Calculated properties

At the DFT (PBE) level, Ga2PN in R3m shows a unit-cell volume (hexagonal axes) of 194.3 Å³ and a number of formula units Z of 3.
At the r2SCAN+rVV10 level, sodium chromium fluoride (Na₂CrF₄) in P2₁/c, #14 shows a cell volume V (14 atoms) of 173.5 Å³ and a volume per atom of 12.40 Å³.